Q: What does r2SCAN+rVV10 give for SiO2(001) [P41212] deposited on cubic Ta(100) (remark: an idealized interface; this method failed its lab check)?
A: The inverse interface capacitance (electronic response only) is -1.7 m²/F and the EOT adder in the frozen-ion approximation is -0.6 Å.